Calculated properties

| Crystal | Symmetry | System | Theory | Result |
|---|---|---|---|---|
| Nd2Co(SO4)2(TeO3)2 | P-1 | at 300 K | r²SCAN+U | isochoric heat capacity 2.04 MJ/(m³ K) |
| A-site-ordered perovskite YCu3Fe4O12 | - | at 600 K | r²SCAN+U | isochoric heat capacity 3.85 MJ/(m³ K); cubic forces at classical thermal displacements percent of harmonic 20 |
| SnSbO4 | Cmmm | at 600 K | r2SCAN meta-GGA | isochoric heat capacity 3.03 MJ/(m³ K) |